According to GGA-PBEsol, ordered Mg0.25Zn0.75S0.5Se0.5 [R3m, rhombohedral] has a frequency of the lowest Γ-point optical mode (negative values denote imaginary frequencies) of -74.84 cm^-1.